Computed values

compound	symmetry	system	functional	Drude plasma frequency [eV]
Hf3N2S	P-6m2	wavelength: 633, thickness: 10	r2SCAN, from the optical spectrum	3.15